{"formula": "GeVCSn", "sg": "R3m, #160", "xc": "DFT (LDA)", "volume of the conventional unit cell (hexagonal axes, 12 atoms) [Å³]": 201.3}
{"formula": "Ta3W2B12", "sg": "P6/mmm, #191", "xc": "DFT-r2SCAN", "volume of the conventional unit cell (Z = 1) [Å³]": 155.6}
{"formula": "Ti2Cu4GaAl", "sg": "P4/mmm, #123", "xc": "DFT-r2SCAN", "volume of the conventional unit cell [Å³]": 106.5, "number of atoms in the cell": 8}
{"formula": "LiHg2AlSe4", "sg": "I-4", "xc": "HSE12+SOC", "volume of the conventional unit cell [Å³]": 410.7, "number of formula units Z": 2}